Ca3Au4Sn4 (Immm) was studied in DFT (r2SCAN), where its energy of formation equals -0.60 eV/atom. Within DFT (r2SCAN), Zr7Te (Fm-3m) is found to have a plasma frequency of 4.71 eV, a rms Fermi velocity of 4.50 ×10⁵ m/s and a resistivity times mean free path of 10.6 ×10⁻¹⁶ Ω m². Sr4PS2 (Cmcm) was studied in r2SCAN+rVV10, where its mean Bader basin volume (Sr) equals 21.5 Å³, its mean Bader basin volume (P) equals 46.6 Å³ and its mean Bader basin volume (S) equals 35.9 Å³. P-site S in PtSi3P2 (P1) (Wyck. 1a, frac. coords. 0.64 0.98 0.76, most defect-favoring growth limit) was studied in r2SCAN with HSE06 band edges, where its formation energy with Fermi level at valence band top (charge +1) equals 0.13 eV, its formation energy with Fermi level at valence band top (charge 0) equals 1.14 eV and its formation energy with Fermi level at valence band top (charge -1) equals 2.34 eV. Within DFT (r2SCAN), Ag5Au2 (I4/mmm) is found to have an elastic constant C33 of 137.2 GPa, an elastic constant C44 of 43.34 GPa, a Poisson's ratio (Hill average) of 0.384, a longitudinal speed of sound in a polycrystal of 3.468 km/s, a transverse speed of sound in a polycrystal of 1.504 km/s and an elastic Debye temperature of 195.4 K. Mo4O4(PO4)5 (Cc) was studied in r2SCAN+U shifted to the HSE06 gap, where its refractive index at 589 nm (at 19° from a) equals 2.01, its refractive index at 589 nm (along b) equals 2.07 and its refractive index at 589 nm (at 49° from c) equals 2.14. Within r2SCAN+rVV10 with HSE06 band edges, Se vacancy in Zr2Se3S (Pmn21) (site 2a at 0 0.75 0.37, in the growth that favours it most) (remark: further charges may be stable) is found to have a formation energy with Fermi level at valence band top (charge +2) of 0.43 eV and a formation energy with Fermi level at valence band top (charge +1) of 1.43 eV. Within DFT (r2SCAN), YNb2Ru5B2 (Cmmm) is found to have a shear modulus of 125 GPa, a Young's modulus of 320 GPa, a Poisson ratio of 0.28, a density of 9.59 g/cm³, a hydrostatic bulk modulus of 244 GPa and a universal anisotropy index of 0.09. Within r2SCAN with HSE06 band edges, Nb3Au2 on top of CdZnTe2(001) (remark: this method failed its lab check) is found to have an electron barrier of 0.63 eV and a hole barrier of 0.85 eV. Within r2SCAN + spin-orbit coupling, electrons in KMgP3O9 (P-6c2) is found to have a highest power factor over relaxation time (300 K) of 3.0 ×10¹⁰ W/(m K² s), a highest power factor over relaxation time (600 K) of 8.4 ×10¹⁰ W/(m K² s) and a highest power factor over relaxation time (900 K) of 16 ×10¹⁰ W/(m K² s). Se vacancy in WMo3Se8 (P-6m2) (site 2h at 1/3 2/3 0.44, in the growth that favours it most) was studied in r2SCAN+rVV10 with HSE06 band edges (remark: further charges may be stable), where its formation energy with Fermi level in mid gap equals 2.06 eV. Within DFT (r2SCAN), Hf2VFe5B2 (P4/mbm) is found to have a states at Fermi level with spin-orbit coupling of 0.36 per eV per atom and a cohesive energy with spin-orbit coupling of 5.49 eV/atom. Sc2TiTe4 (Cmmm) (using the Sc2HfTe4 cell parameters) was studied in PET-OMat-S (machine-learned potential) (remark: without LO-TO splitting), where its top optical phonon equals 225 cm-1. a (100)-oriented Gd2ZrO5 surface (Cmcm) (Gd2ZrO5-terminated, with Gd2ZrO5 beneath, from the bulk band edges) was studied in DFT (r2SCAN), where its surface ionization energy equals 5.56 eV. Within DFT (LDA), Sn2TeSe6 (P-31m) (remark: doubtful: the gap is so narrow that the bands may be inverted) is found to have a mean electron mass of 0.39 m_e. LaCmO2Cl2 (P4mm) was studied in DFT (r2SCAN), where its electron density of states mass equals 1.1 m_e, its effective density of conduction states at 300 K equals 2.7e+19 per cm³, its distance to the next conduction band of its spin equals 0.09 eV, its hole mass equals 5.9 m_e, its hole density of states mass equals 11 m_e and its effective density of valence states at 300 K equals 9.3e+20 per cm³. Within DFT (r2SCAN), Cu8TeS5 (F-43m) is found to have a unscreened plasma energy of free electrons of 1.92 eV, a lowest plasmon of 1.81 eV, a width of clear window above plasmon of 0.00 eV, a sunlight absorbed by an opaque piece of 55 %, a daylight through a 10 nm film of 78 % and a mean interband ε2 from 800 to 2500 nm of 26. Within r2SCAN+U+rVV10, Cs3LiCo2Br8 (P-3m1) is found to have a calculated band gap of 3.09 eV. LaCuSi3 (Cmmm) was studied in DFT (r2SCAN), where its absorption of a small sphere in water (400 to 700 nm) equals 15 μm²/μm³ and its absorption of a small sphere in water (700 to 1350 nm) equals 4.9 μm²/μm³. Within AM05, Ta4SnC2Se (P-6m2) is found to have a density of states within about 0.2 eV of the Fermi level of 0.381 states/eV per atom. Within r2SCAN+rVV10, C14H18Br4GeN2 (C2/m) is found to have an electrons per atom (filled shells, N 2p) of 3.3, a band centre from the valence band top (filled shells, N 2p) of -5.30 eV, an electrons per atom (filled shells, H 1s) of 0.7, a band centre from the valence band top (filled shells, H 1s) of -5.19 eV, an electrons per atom (filled shells, Ge 4s) of 1.2 and a band centre from the valence band top (filled shells, Ge 4s) of -9.31 eV. V12RhPt3 (Pmmm) was studied in DFT (r2SCAN), where its nearest neighbours (V–V) equals 2.36 Å, its nearest neighbours (V–Rh) equals 2.65 Å and its nearest neighbours (V–Pt) equals 2.67 Å. Within DFT (r2SCAN), Ti3Ir5 (Cmmm) is found to have a mean interband ε2 from 800 to 2500 nm of 34. Holes in RbZnBP2O8 (P-1) was studied in r2SCAN + spin-orbit coupling (remark: The holes are so heavy that they may hop rather than move in bands, which the calculation assumes), where its highest power factor over relaxation time (300 K) equals 4.9 ×10¹⁰ W/(m K² s), its highest power factor over relaxation time (600 K) equals 6.1 ×10¹⁰ W/(m K² s) and its highest power factor over relaxation time (900 K) equals 6.6 ×10¹⁰ W/(m K² s). CaPdAu5 (I-4m2) was studied in DFT (r2SCAN), where its volume equals 19.0 Å³/atom. Holes in BiTe2 (C2/m) was studied in HSE06 + spin-orbit coupling, where its Seebeck coefficient at 300 K (doping 1e+18 per cm³) equals 316 μV/K, its Seebeck coefficient at 300 K (doping 1e+19 per cm³) equals 181 μV/K, its Seebeck coefficient at 300 K (doping 1e+20 per cm³) equals 88 μV/K and its Seebeck coefficient at 300 K (doping 1e+21 per cm³) equals 40 μV/K. CsKTcI6 (P312) was studied in r2SCAN+rVV10, where its energy above hull equals 126 meV/atom, its cohesive energy equals 2.72 eV/atom, its density equals 3.89 g/cm³ and its formation energy with spin-orbit coupling equals -0.813 eV/atom. Within r2SCAN with HSE06 band edges, an O vacancy in brannerite-type MgV2O6 (atomic position 4i: 0.35, 0, 0.89) (remark: further charges may be stable) is found to have a transition level above valence band (+2/+1) of 2.44 eV and a transition level below conduction band (+2/+1) of 1.72 eV. Within DFT (LDA), LuYAl6 (P4/mmm) is found to have a density of states within about 0.2 eV of the Fermi level of 0.343 states/eV per atom. TlAgV2O6 (C2/c) was studied in DFT (r2SCAN), where its bulk modulus equals 45 GPa. Within DFT (r2SCAN), CaRuO4F (C2/m) is found to have an energy above hull of 152 meV/atom, a cohesive energy of 4.77 eV/atom and a density of 3.18 g/cm³. Within r2SCAN+rVV10, amorphous Zn23.2Ga16.7Hf3.9O56.1 (remark: a learned potential made the glass) is found to have a harmonic heat capacity (500 K) of 0.524 J/(g K) and a harmonic heat capacity (600 K) of 0.539 J/(g K).